Simulation summary

La₂TiTaO₃N₃ in Pc by r2SCAN meta-GGA => volume of the unit cell (Z = 2) 256.8 Å³, volume per atom 12.84 Å³
MoP₂ in Cmc2₁ by DFT (PBEsol) => cell volume 172.4 Å³, number of atoms in the cell 12, volume per atom 14.36 Å³
WC-type NbN by DFT (PBEsol) => unit cell volume 21.28 Å³, number of atoms in the cell 2, volume per atom 10.64 Å³
C13H3BBr6F2N2S in P-1 by r2SCAN+rVV10 => volume of the conventional unit cell 915.6 Å³, number of formula units Z 2
K3Na4Mn12Ga4As12Te4 in P-3m1 by r2SCAN meta-GGA => unit cell volume 978.1 Å³, number of formula units Z 1
TaIrAl₂ in P4/mmm by r2SCAN meta-GGA => cell volume (4 atoms) 59.88 Å³, volume per atom 14.97 Å³
C₆Al₂Cl₁₀N₂S₄ in P1̄ by r2SCAN+rVV10 => volume of the conventional unit cell 518.2 Å³, number of formula units Z 1
Pb₄Sn₂SeSTe₄ in Cm by PET-OMat-S (machine-learned potential) => conventional cell volume 780.5 Å³, number of formula units Z 2
Ni₃PtAu₂Cu₉ in Cm by EAM (force field) => unit cell volume 380.9 Å³, number of formula units Z 2
K₃Fe₄S₆ in C2/m by DFT (PBEsol) => volume of the conventional unit cell (Z = 2) 518.2 Å³
MgVO₂ in C2/m by HSE06 hybrid DFT => cell volume V (Z = 2) 76.74 Å³
Sc₆SeO₁₂ in R3̄ by r2SCAN meta-GGA => cell volume V (hexagonal axes, 57 atoms) 623.6 Å³
NaW2O4I4Cl in Cc by r2SCAN+rVV10 => conventional cell volume 1192 Å³, number of formula units Z 4, volume per atom 24.83 Å³
Ag2Si4BiAs5 in P1 by DFT (PBEsol) => unit cell volume (12 atoms) 280.5 Å³
MgZnSn₂P₃Sb in P1 by BEEF-vdW => volume of the unit cell 214.7 Å³, number of formula units Z 1, volume per atom 26.84 Å³
CuPt-ordered Ga₂PAs by WC => conventional cell volume (hexagonal axes) 261.3 Å³, number of formula units Z 3, volume per atom 21.77 Å³